[r²SCAN+rVV10] triclinic Mg8CdZn3Te12 in P1, No. 1: cell volume V = 770.6 Å³, number of atoms in the cell = 24
[r²SCAN+D3(BJ)] trigonal Sn3S4Te2 in P3m1, No. 156: unit cell volume (9 atoms) = 230.7 Å³
[DFT (r2SCAN)] NaLaLi2Cl6 in R3: unit cell volume (hexagonal axes) = 718.9 Å³, number of formula units Z = 3
[SCAN] clausthalite (PbSe): cell volume V (Z = 4) = 233.0 Å³